We ran r²SCAN with HSE06 band edges on NbN on GaN(10-10) (remark: this method failed its lab check) and found that its electron barrier is 1.05 eV and its hole barrier is 2.10 eV.
We ran r²SCAN+rVV10 with HSE06 band edges on Pd(111) on HfO2(210) (polar orthorhombic hafnia structure) and found that its electron barrier is 3.39 eV.
We ran r²SCAN+rVV10 with HSE06 band edges on Cmcm HfSi2(010) on P42/nmc HfO2(101), fit 4 (remark: this method failed a lab check: a barrier's change between two metals on one substrate) and found that its electron barrier is 1.60 eV and its hole barrier is 4.71 eV.
We ran r²SCAN+rVV10 with HSE06 band edges on a film of YSi2(11-20) (P6/mmm) on BaAgSb(10-10) (P6_3/mmc) (remark: this method failed a lab check: a barrier's change between two metals on one substrate) and found that its electron barrier is 0.58 eV and its hole barrier is -0.23 eV.